Q: What does r2SCAN with HSE06 band edges give for vanadium incorporated on the Mg sublattice in Ca4MgSi2N6 (space group No. 70)?
A: The FWHM at room temperature of the luminescence from hole capture by a centre of charge 0 is 0.63 eV.